* tetragonal HfZrIr$_{2}$Co$_{2}$In$_{2}$ (space group P$\bar{4}$m2): SevenNet-0 (machine-learned potential) conventional cell volume (8 atoms) 133.0 Å³
* trigonal Sn$_{2}$As$_{2}$Te$_{5}$ (space group P$\bar{3}$m1): LDA volume of the unit cell 256.7 Å³, number of formula units Z 1, volume per atom 28.52 Å³
* CoSi (space group Pnma): MACE-MPA-0 (machine-learned potential) unit cell volume 92.66 Å³, number of atoms in the cell 8, volume per atom 11.58 Å³
* triclinic NaAg$_{7}$Ga$_{8}$Se$_{8}$S$_{8}$ (space group P1): r²SCANh unit cell volume 743.7 Å³, number of atoms in the cell 32, volume per atom 23.24 Å³
* Mg3Hg4STe6 (space group R3m): r2SCAN unit cell volume (hexagonal axes) 1392 Å³, number of formula units Z 3
* hexagonal RbDyO$_{2}$ (space group P6$_{3}$/mmc): HSE06 volume of the unit cell 136.4 Å³, number of formula units Z 2, volume per atom 17.05 Å³
* LaYRh2Ge4 (space group Immm): r2SCAN volume of the unit cell (Z = 4) 626.2 Å³
* Ni7Ga (space group Fm-3m): r2SCAN unit-cell volume (32 atoms) 345.9 Å³
* Mg6SnSiNF (space group F-43m): HSE06 cell volume (Z = 4) 656.6 Å³
* cubic MoIr$_{3}$ (space group Pm$\bar{3}$m): PET-MAD-S 1.6 (machine-learned potential) cell volume V 58.10 Å³, number of atoms in the cell 4
* ScTi5Zn7 (space group R3m): r2SCAN (remark: doubtful) unit cell volume (hexagonal axes) 610.6 Å³, number of atoms in the cell 39
* monoclinic AlCrO$_{3}$ (space group C2/c): HSE06 volume of the unit cell 400.0 Å³, number of formula units Z 8, volume per atom 10.00 Å³
* Lu3B5O12 (space group Pmna): r2SCAN conventional cell volume 723.2 Å³, number of formula units Z 4
* tetragonal WNi$_{2}$Si$_{2}$ (space group I4/mmm): PBEsol volume of the conventional unit cell 122.1 Å³, number of atoms in the cell 10, volume per atom 12.21 Å³
* B2CS (space group R3m): r2SCAN unit cell volume (hexagonal axes, Z = 3) 129.2 Å³, volume per atom 10.77 Å³
* Hf5In2Al (space group I4/mmm): r2SCAN volume of the conventional unit cell 333.8 Å³, number of atoms in the cell 16
* monoclinic Y$_{2}$Sc$_{2}$AlInN$_{6}$ (space group C2): SevenNet-0 (machine-learned potential) volume of the unit cell 298.8 Å³, number of formula units Z 2, volume per atom 12.45 Å³
* RuCo3Si8 (space group Cmmm): PBEsol cell volume 313.7 Å³, number of atoms in the cell 24
* rhombohedral CdSn$_{4}$Se$_{5}$ (space group R$\bar{3}$m): PBEsol unit cell volume (hexagonal axes, 30 atoms) 767.4 Å³, volume per atom 25.58 Å³
* FeB-type zirconium monogermanide: r2SCAN unit cell volume (8 atoms) 150.4 Å³, volume per atom 18.80 Å³
* tetragonal Ba$_{2}$ZrPbO$_{6}$ (space group I4/m): r2SCAN unit cell volume (20 atoms) 305.2 Å³
* orthorhombic Na$_{4}$CoPd (space group Fmmm): PBE unit-cell volume 1096 Å³, number of atoms in the cell 48
* Cd3ZnO4 (space group Imm2): MACE-MPA-0 (machine-learned potential) volume of the conventional unit cell 239.9 Å³, number of atoms in the cell 16, volume per atom 14.99 Å³
* cubic Mn$_{6}$FeGaO$_{2}$ (space group Fm$\bar{3}$m): PET-OMat-S (machine-learned potential) cell volume 646.1 Å³, number of formula units Z 4, volume per atom 16.15 Å³